DFT results

[r²SCAN] rock salt InN: cell volume V (8 atoms) = 101.3 Å³
[PBE] CaCN2 in R-3m, no. 166: cell volume V (hexagonal axes) = 178.3 Å³, number of formula units Z = 3